First-principles data

C<sub>11</sub>H<sub>10</sub>Cl<sub>2</sub>N<sub>2</sub>NiO (P-1) / r²SCAN+rVV10 / cell volume V: 575.6 Å³ / number of atoms in the cell: 54
ZrTiF<sub>6</sub> (R-3m) / r²SCAN+U / unit cell volume (hexagonal axes, 24 atoms): 423.1 Å³
Sr<sub>3</sub>NbN<sub>3</sub> (Cmcm) / PET-OMat-S (machine-learned potential) / cell volume: 571.3 Å³ / number of formula units Z: 4 / volume per atom: 20.40 Å³
SrNi<sub>2</sub>Ge<sub>2</sub> (I4/mmm) / PBEsol / cell volume (Z = 2): 172.9 Å³
TiRu<sub>2</sub>Si<sub>2</sub> (I4/mmm) / r2SCAN / unit cell volume (Z = 2): 137.8 Å³
LiCu<sub>2</sub>O<sub>2</sub> (Cmcm) / r2SCAN / unit-cell volume: 193.4 Å³ / number of atoms in the cell: 20
KLaSn<sub>2</sub>O<sub>6</sub> (I-42m) / r2SCAN / volume of the unit cell (Z = 2): 265.7 Å³
Hg<sub>2</sub>Pb (Cmmm) / r2SCAN / unit cell volume: 160.7 Å³ / number of formula units Z: 2